Calculated properties

Compound, Space group, Theory, Result
VMo4Si3, I4/mcm, r²SCAN, stiffness coefficient c11 445 GPa; stiffness coefficient c12 179 GPa; stiffness coefficient c13 148 GPa; stiffness coefficient c33 416 GPa; stiffness coefficient c44 125 GPa; stiffness coefficient c66 142 GPa
Ir2LaSb2, P4/nmm, r²SCAN, stiffness coefficient c11 185 GPa; stiffness coefficient c12 95.6 GPa; stiffness coefficient c13 130 GPa; stiffness coefficient c33 199 GPa; stiffness coefficient c44 35.6 GPa
BaSeF, C2/m, r2SCAN+rVV10, stiffness coefficient c44 22.6 GPa; stiffness coefficient c55 32.4 GPa; stiffness coefficient c66 25.2 GPa; stiffness coefficient c15 0.0 GPa; stiffness coefficient c25 -3.5 GPa; stiffness coefficient c35 -0.5 GPa
cavoite (V3CaO7), -, r2SCAN+U, stiffness coefficient c44 37.9 GPa; stiffness coefficient c55 25.2 GPa; stiffness coefficient c66 42.0 GPa
C12H18Cd3N12O2S4, P-1, r2SCAN+rVV10, stiffness coefficient c44 7.4 GPa; stiffness coefficient c55 8.5 GPa; stiffness coefficient c66 15.7 GPa; stiffness coefficient c14 2.3 GPa; stiffness coefficient c15 4.5 GPa; stiffness coefficient c16 1.0 GPa
Fe13O15, P-1, r2SCAN+U, stiffness coefficient c44 62.7 GPa; stiffness coefficient c55 71.4 GPa; stiffness coefficient c66 66.3 GPa; stiffness coefficient c14 3.1 GPa; stiffness coefficient c15 -8.9 GPa; stiffness coefficient c16 4.6 GPa
CrCuBaS3, P2_1/m, r²SCAN, stiffness coefficient c11 78.7 GPa; stiffness coefficient c12 40.3 GPa; stiffness coefficient c13 47.6 GPa; stiffness coefficient c22 140 GPa; stiffness coefficient c23 33.0 GPa; stiffness coefficient c33 123 GPa